Simulation summary

According to DFT-PBEsol, Pd5Sr4P5 [#63] has a λ of 0.36, a partial λ of the lowest three phonon branches relative to λ_tot of 4 %, a SC transition temperature (Tc) of 0.12 K, an anisotropic superconducting transition temperature of 0.14 K, a superconducting transition temperature from the McMillan formula of 0.14 K and a superconducting transition temperature from the Allen–Dynes formula of 0.14 K.
At the DFT-r2SCAN level, Cu2SmLiP2 [#164] shows a λ of 0.12, a partial λ of the lowest three phonon branches relative to λ_tot of 25 %, a Tc (superconducting, no 4f moments) of 0.00 K, a SC transition temperature including gap anisotropy in the absence of 4f moments of 0.00 K, a renormalized Sommerfeld coefficient γ0(1 + λep) of 0.98 mJ/(K² mol of formula units) and a spin-summed density of states at the Fermi energy of 0.06 per eV per atom.
According to DFT-r2SCAN, Sc8As4PS3 [#166] has a λ of 0.25, a partial λ of the lowest three phonon branches relative to λ_tot of 4 %, a SC transition temperature (Tc) of 0.00 K, an anisotropic superconducting transition temperature of 0.00 K, a renormalized Sommerfeld coefficient γ0(1 + λep) of 14 mJ/(K² mol of formula units) and a spin-summed density of states at the Fermi energy of 0.30 per eV per atom.
At the DFT-r2SCAN level, Cu3Au-type Pt3Mg shows a λ of 0.51, a partial λ of the lowest three phonon branches relative to λ_tot of 36 %, a SC transition temperature (Tc) of 1.1 K, an anisotropic superconducting transition temperature of 1.3 K, a superconducting transition temperature from the McMillan formula of 1.2 K and a superconducting transition temperature from the Allen–Dynes formula of 1.2 K.